compound; symmetry; theory; B/G ratio; longitudinal sound velocity [km s⁻¹]; transverse acoustic velocity [km s⁻¹]; Debye velocity [km s⁻¹]; ΘD [K]; minimal lattice thermal conductivity (k_min) [W/mK]
bayerite Al(OH)3; P21/c; r2SCAN+rVV10; 2.34; 6.19; 3.23; 3.61; 559; 1.9